{"compound": "Y5SnSe4", "space_group": "I4/m", "method": "r2SCAN+rVV10", "net magnetic moment [μB per formula unit]": 0.00}
{"compound": "Mn3Sn", "space_group": "P63/mmc", "method": "rev-vdW-DF2", "remark": "in its own antiferromagnetic order", "total magnetic moment [μB per formula unit]": 0.00}
{"compound": "Na6Cd2O2(O2)3", "space_group": "P3m1", "method": "r2SCAN+rVV10", "total spin moment [μB per formula unit]": 0.00}
{"compound": "KCr3S5", "space_group": "C2/m", "method": "r2SCAN", "remark": "the magnetic order is undecided", "total magnetic moment [μB/formula unit]": 0.00}
{"compound": "La2Fe2O3Te2", "space_group": "I4/mmm", "method": "r2SCAN", "net moment [μB/formula unit]": 0.00}
{"compound": "strontium zinc oxysulfide", "space_group": "P63mc", "method": "r2SCAN", "magnetic moment [μB per formula unit]": 0.00}
{"compound": "MnP-type iron arsenide", "method": "r2SCAN", "total magnetic moment [μB per formula unit]": 0.00}
{"compound": "TiNi2Rh", "space_group": "P4/mmm", "method": "r2SCAN", "total magnetic moment [μB/formula unit]": 0.7}
{"compound": "copper(II) orthovanadate", "space_group": "P-1", "method": "OFR2", "remark": "other calculations of this phase find no net moment", "magnetic moment [μB per formula unit]": 3.00}
{"compound": "BaSrMo2O8", "space_group": "C2/c", "method": "HSE06", "magnetic moment [μB/formula unit]": 0.00}
{"compound": "CoNi2", "space_group": "C2/c", "method": "r2SCAN", "M_tot per f.u. [Bohr magnetons]": 3.31}
{"compound": "O3-NaScO2", "method": "PBEsol", "magnetic moment per formula unit [μB]": 0.00}